DFT results

Compound	Symmetry	System	experiment	Theory	Remark	Result
LaFe2PN	Cmcm	-	-	r2SCAN	-	E_hull 7 meV per atom; cohesive energy (E_coh) 5.20 eV atom⁻¹; electronic density of states at the Fermi level N(EF) 0.44 per eV per atom; unenhanced Sommerfeld coefficient γ 5.25 mJ/(mol K²); mass density 6.77 g/cm^3
Fe6 Ge1 Si1	P4/mmm	-	-	r2SCAN	-	phonon entropy at 50 K 9.6 J/(mol K); phonon entropy at 100 K 50.4 J/(mol K); phonon entropy at 200 K 142.4 J/(mol K); phonon entropy at 298 K 211.2 J/(mol K); phonon entropy at 600 K 344.0 J/(mol K); phonon entropy at 1000 K 444.0 J/(mol K)
Ca1 Ge1 Li2 O4	I-42m	-	-	r2SCAN	-	phonon entropy at 50 K 5.6 J/(mol K); phonon entropy at 100 K 26.4 J/(mol K); phonon entropy at 200 K 81.6 J/(mol K); phonon entropy at 298 K 133.6 J/(mol K); phonon entropy at 600 K 250.4 J/(mol K); phonon entropy at 1000 K 346.4 J/(mol K)
Ba4Y2Cu6O13	Pmmm	-	-	r2SCAN	-	E_hull 4 meV per atom; cohesive energy (E_coh) 5.16 eV atom⁻¹; electronic density of states at the Fermi level N(EF) 0.26 per eV per atom; unenhanced Sommerfeld coefficient γ 15.2 mJ/(mol K²); mass density 6.28 g/cm^3
Cu4 Mg1 Zr3	I4/mmm	-	-	r2SCAN	-	E_hull 45 meV per atom; cohesive energy (E_coh) 4.42 eV atom⁻¹; electronic density of states at the Fermi level N(EF) 0.74 per eV per atom; unenhanced Sommerfeld coefficient γ 14.00 mJ/(mol K²); mass density 6.86 g/cm^3
Ni2 Si1	-	(100)-oriented film, thickness ≈ 8 Å, Pt substituted for the outermost Ni	-	PBEsol+DMFT	-	Sommerfeld coefficient γ 2.232 mJ/(mol K²)
Hf2Rh	P-3m1	-	Hf2Rh (Ti2Ni type, Fd-3m): Sommerfeld coefficient 8.37 mJ/(mol K²) (annealed 2 h at 1300 °C, low-temperature specific heat)	PBEsol+DMFT	-	Sommerfeld coefficient γ 9.852 mJ/(mol K²)
CaZnZr2N4	Cmcm	-	-	r2SCAN	-	phonon entropy at 50 K 11.2 J/(mol K); phonon entropy at 100 K 41.6 J/(mol K); phonon entropy at 200 K 109.6 J/(mol K); phonon entropy at 298 K 166.4 J/(mol K); phonon entropy at 600 K 288.8 J/(mol K); phonon entropy at 1000 K 386.4 J/(mol K)
Au4 Sb1 Sr1	F-43m	-	-	r2SCAN	-	E_hull 93 meV per atom; cohesive energy (E_coh) 3.42 eV atom⁻¹; electronic density of states at the Fermi level N(EF) 0.36 per eV per atom; unenhanced Sommerfeld coefficient γ 5.16 mJ/(mol K²); mass density 12.73 g/cm^3; spin-orbit-corrected formation energy per atom -0.414 eV atom⁻¹
amorphous W0.51Hf0.39Ni0.1	-	-	-	r2SCAN	a learned potential made the glass; some cells are partly ordered	vibrational entropy (300 K) 4.79 k_B per atom; E_ZPE 24.0 meV per atom
P1 Pd6	P21/c	-	-	r2SCAN	-	E_hull 0.0 meV per atom; cohesive energy (E_coh) 4.33 eV atom⁻¹; electronic density of states at the Fermi level N(EF) 0.46 per eV per atom; unenhanced Sommerfeld coefficient γ 7.49 mJ/(mol K²); mass density 10.58 g/cm^3
B2 Ni1 O6 V1	P-1	-	-	r2SCAN+U	-	phonon entropy at 50 K 3 J/(mol K); phonon entropy at 100 K 19 J/(mol K); phonon entropy at 200 K 72 J/(mol K); phonon entropy at 298 K 125 J/(mol K); phonon entropy at 600 K 253 J/(mol K); phonon entropy at 1000 K 367 J/(mol K)